r²SCAN gives Co3V4Zr2C3 in C2/c a mean Bader effective charge Q_B of Zr of 1.70 e, a mean Bader effective charge Q_B of V of 1.19 e, a mean Bader effective charge Q_B of Co of -0.90 e and a mean Bader effective charge Q_B of C of -1.82 e.
r2SCAN with HSE06 band edges predicts that a Hf vacancy defect in ordered Hf0.875Zr0.125O2 in P-1 (2i, frac. coords. 0.33 0.09 0.97, growth conditions minimizing the defect's E_form) has a defect formation enthalpy with the Fermi energy at midgap of 2.68 eV.
r²SCAN gives La2MnCo2 in Immm a mean Bader effective charge Q_B of La of 1.07 e, a mean Bader effective charge Q_B of Mn of -0.10 e and a mean Bader effective charge Q_B of Co of -1.03 e.
r2SCAN with HSE06 band edges predicts that La3In on Cd2SeTe(001) (remark: this method failed its lab check) has a barrier height Φ_Bn of -0.15 eV and a barrier height Φ_Bp of 1.25 eV.
r2SCAN+SOC predicts that conduction electrons in silicon(IV) selenide in I4/mcm has a peak relaxation-time-normalized power factor at 300 K with S at least 100 μV K⁻¹ in absolute value of 3.2 ×10¹⁰ W/(m K² s) and a peak relaxation-time-normalized power factor at 600 K with S at least 100 μV K⁻¹ in absolute value of 37 ×10¹⁰ W/(m K² s).
r²SCAN predicts that CuAg2PO4 in P1 has a calculated bandgap energy of 0.7 eV.
r²SCAN predicts that NbPaBaO6 in P-31c has a niobium electric field gradient (V_zz) of 0.84 ×10²¹ V/m², an asymmetry parameter of the electric field gradient at Nb of 0.00, a Nb NQCC (absolute value) of 6.53 MHz, a maximum niobium nuclear quadrupole resonance (NQR) frequency of 1.09 MHz, an oxygen electric field gradient (V_zz) of -1.02 ×10²¹ V/m² and an asymmetry parameter of the electric field gradient at O of 0.80.
r²SCAN predicts that NaK2AsO4 in P2_1/m has an As–O nearest-neighbor distance of 1.69 Å, a Na–O nearest-neighbor distance of 2.23 Å and a K–O nearest-neighbor distance of 2.61 Å.